## Na2IrO3 (C2/m)
PBE+D3 results
spin moment of Ir: 0.45 μB
measured: ordered moment 0.22 μB (for Ir, zigzag order, neutron diffraction)